First-principles data

With HSE06 hybrid DFT, we obtain for (VO)3(AsO4)2·2H2O (space group P-1, #2) a theoretical Eg of 2.8 eV. With r2SCAN meta-GGA, we obtain for PtCo4Fe3 (space group P4/mmm, #123) a formation energy from the elements of -0.2 eV/atom.